CdZr4(PO4)6 [R-3], (10-11) surface, ending in O over O, P, O, O and Zr | r2SCAN | surface energy σ 1.3 J/m²
(110)-oriented BaZnIn4 surface [Cmcm], 4.5 Å thick film | r2SCAN | surface energy σ 0.6 J/m²
(111)-oriented MnFeB3 surface [Cmcm] | r2SCAN | surface energy σ 2.0 J/m²
(211)-oriented Zn2GeSiAs4 surface [I-4] | r2SCAN+rVV10 | surface energy σ 0.9 J/m²